Calculations on conduction electrons in Pt3Ge (space group I4/mcm, #140) with HSE06 + spin-orbit coupling yield a S (600 K, doping 1e+18 cm⁻³) of 36 μV K⁻¹, a S (600 K, doping 1e+19 cm⁻³) of 35 μV K⁻¹, a S (600 K, doping 1e+20 cm⁻³) of 17 μV K⁻¹ and a S (600 K, doping 1e+21 cm⁻³) of -47 μV K⁻¹. With DFT (LDA), we obtain for Pb3SnSeTe3 (space group P4/mmm) a bulk modulus of 51 GPa. Calculations on CrSc3S6 (space group R-3, #148) with DFT (r2SCAN) yield an electron DOS effective mass of 1.8 mₑ, a conduction-band effective DOS at 300 K of 6.1e+19 per cm³, a gap to the next-higher conduction band in the same spin channel of 0.19 eV, a separation between the spin-up and spin-down conduction band minima of 0.39 eV, an effective mass (holes) of 0.84 mₑ and a hole DOS mass mdh of 0.65 mₑ. With DFT (r2SCAN), we obtain for NiLaGe (space group P4/nmm, #129) a formation enthalpy of -0.71 eV/atom. With hybrid DFT (HSE06), we obtain for the O self-interstitial in SbP5O14 (space group Pnma, #62) a transition level ε(+2/0) measured from the VBM of 1.33 eV, a transition level ε(+2/0) measured down from the CBM of 4.99 eV, a transition level ε(0/-2) measured from the VBM of 1.60 eV and a transition level ε(0/-2) measured down from the CBM of 4.72 eV. Calculations on CuRhYb (space group Imma, #74) with DFT (r2SCAN) yield a Cu 3d PDOS per atom integrated over occupied states of 9.7 and a copper 3d band centre (filled states only, Fermi level at zero) of -3.02 eV. Calculations on Mg3ZnO4 (space group Pm-3m) (+1% biaxial strain in the (001) plane) with DFT (PBEsol) yield a lowest optical-branch frequency at the BZ center (negative for an imaginary mode) of 174.0 1/cm, an average lattice thermal conductivity at 300 K of 18.65 W m-1 K-1, a phonon thermal conductivity κph in the plane normal to c at 300 K of 17.87 W m-1 K-1, a phonon thermal conductivity along the c-axis at 300 K of 20.21 W m-1 K-1 and an average lattice thermal conductivity of the isotopically pure crystal at 300 K of 19.26 W m-1 K-1. Calculations on PtMnS4 (space group C2/m, #12) (at 600 K) with r2SCAN+rVV10 yield a phonon frequency at 50% of cumulative κ_lat (grain size 100 nm) of 87 1/cm and a phonon frequency at 90% of cumulative κ_lat (grain size 100 nm) of 155 1/cm. With DFT (LDA), we obtain for Mg2Si2PAs3 (space group C2, #5) a harmonic mean of the directional hole effective masses of 0.250 mₑ. With r2SCAN+rVV10 with HSE06 band edges, we obtain for substitutional Ho on the Cd site in stannite SnCdCu2Te4 (in the growth that favours it most) an E_form at the VBM (q = +1) of 1.15 eV, an E_form at the VBM (q = 0) of 1.84 eV and an E_form at the VBM (q = -1) of 2.93 eV. Calculations on Sr2(OH)2BrCl (space group P3m1) with DFT (r2SCAN) yield an energy above the ground-state hull of 1 meV per atom, a cohesive energy of the solid of 4.35 eV/atom and a ρ of 3.48 g/cc. Calculations on Au5Ca6Sb (space group Immm, #71) with DFT (r2SCAN) yield a total DOS at the Fermi energy calculated with SOC of 0.44 per eV per atom. With r2SCAN+rVV10, we obtain for the BaP2 (10-1) surface (space group P2_1/c, #14) (outermost layer a half layer of Ba, subsurface Ba and P) an outward displacement of the outermost Ba atoms relative to the slab centre of -0.24 Å. Calculations on Sr6TeS4Se (space group C2/m, #12) (at 1 GPa) with SCAN (remark: doubtful) yield a me* of 0.40 mₑ. With r2SCAN+rVV10, we obtain for NpZnKS3 (space group Cmcm, #63) a calculated minimum direct band gap of 0.77 eV. Calculations on the A15 SnMo3 (100) surface (slab: large) with RPBE yield a N adsorption energy (RPBE) of -1.19 eV, an O adsorption energy (RPBE) of -1.33 eV and a RPBE adsorption energy difference E_ads(N) − E_ads(O) of 0.15 eV.